Simulation summary

formula & space group & theory & remark & M$_{tot}$ per f.u. [μB] \\
\hline
UWB$_{4}$ & No. 65 & AM05 & doubtful & 0.47 \\